HSE06, as a correction to r²SCAN+rVV10 predicts that the (100) surface of BaCu2SnSe4 (Ama2) (remark: about 1.1 eV more on a face of like energy) has a surface ionisation energy by HSE06 at the most stable face of 4.17 eV and a surface electron affinity by HSE06 of 2.42 eV.